HSE12 gives In2Al2PAs3 (space group Cmm2) a volume of the unit cell (16 atoms) of 393.3 Å³. PBEsol predicts that In4GaP5 (space group Imm2) has a volume of the unit cell of 485.1 Å³ and a number of formula units Z of 2. PBEsol gives SrGeN2 (space group I-42d) a volume of the unit cell (16 atoms) of 228.4 Å³. r²SCAN predicts that Sc$_2$PtAl$_4$Pb$_2$ (space group No. 139) has a volume of the unit cell of 366.7 Å³, a number of atoms in the cell of 18 and a volume per atom of 20.37 Å³.